First-principles data

r2SCAN meta-GGA run on CaB₂C₆ (space group Amm2) finished: unit cell volume (18 atoms) = 205.9 Å³
GGA-PBEsol run on Pt₂NiRu₃ (space group R3m) finished: unit cell volume (hexagonal axes) = 288.7 Å³, number of formula units Z = 3
r²SCAN+rVV10 run on LiBC4N4 (space group P-43m) finished: unit cell volume = 163.0 Å³, number of atoms in the cell = 10, volume per atom = 16.30 Å³
r²SCAN+rVV10 run on LaBr₄O₂(ClO₂) (space group Pc) finished: unit cell volume (Z = 2) = 397.4 Å³
GGA-PBEsol run on La₂ZnCd (space group Pmm2) finished: unit cell volume = 104.0 Å³, number of formula units Z = 1
r2SCAN meta-GGA run on Ca₃Ge₂Si(BO₃)₆ (space group P-1) finished: unit cell volume = 294.3 Å³, number of formula units Z = 1
r²SCAN+rVV10 run on Tl2(C3H6)(B12H12) (space group P3) finished: unit cell volume = 407.4 Å³, number of formula units Z = 1, volume per atom = 11.64 Å³
MACE-MPA-0 (machine-learned potential) run on manganese telluride (MnTe) (space group P6₃/mmc) finished: unit cell volume (4 atoms) = 95.69 Å³